Simulation summary

According to r2SCAN+rVV10, a neutral O-site vacancy (site 3 of 4) in Mg7NiO8 [P4/mmm] (periodic cell with 32 atoms) has a net spin moment of the cell of 4 μB and a largest spin moment on one atom of 1.680 μB.

At the DFT-r2SCAN level, a neutral I-site vacancy in Ba2H3I [P-3m1] (periodic cell with 24 atoms) shows a net spin moment of the cell of 1 μB and a largest spin moment on one atom of 0.012 μB.

At the PBEsol+D3 level, a neutral native B interstitial in CsZn2BO3Cl2 [R32] (periodic cell with 36 atoms) shows a net spin moment of the cell of 1 μB and a largest spin moment on one atom of 0.362 μB.

At the DFT (LDA) level, Sn substituting for Al (site 5 of 8) in Al2PAs [P3m1] (1 of 32 replaced) (remark: doubtful: the moment doesn't fit the electron count, so bands are partly filled on this k-mesh) shows a net spin moment of the cell of 0.556 μB and a largest spin moment on one atom of 0.083 μB.

According to DFT-PBEsol, Nb substituting for Zn in trirutile zinc tantalate (1 of 4 replaced) (remark: doubtful: the moment doesn't fit the electron count, so bands are partly filled on this k-mesh) has a net spin moment of the cell of 1.68 μB and a largest spin moment on one atom of 0.607 μB.

According to DFT-PBEsol, As substituting for O (site 2 of 2) in Mn3B2O6 [Pnnm] (1 of 24 replaced) (remark: not the ground state) has a net spin moment of the cell of 59 μB and a largest spin moment on one atom of 4.330 μB.

At the DFT-r2SCAN level, La substituting for Gd in M-type gadolinium tantalate [C2/c] (1 of 4 replaced) shows a net spin moment of the cell of 21 μB and a largest spin moment on one atom of 6.934 μB.

According to DFT (LDA), Li substituting for W in 2H-tungsten diselenide (1 of 18 replaced) (remark: doubtful: the moment doesn't fit the electron count, so bands are partly filled on this k-mesh) has a net spin moment of the cell of 2 μB and a largest spin moment on one atom of 0.166 μB.

According to DFT-r2SCAN, Te substituting for Ca (site 2 of 2) in Ca3V2O8 (calcium orthovanadate) [C2/m] (1 of 12 replaced) has a net spin moment of the cell of 2 μB.

At the DFT-PBEsol level, a neutral Fe-site vacancy in FePO4 (iron phosphate) [P-1] (periodic cell with 36 atoms) (remark: doubtful: the cell isn't fully relaxed) shows a net spin moment of the cell of 6 μB and a largest spin moment on one atom of 3.747 μB.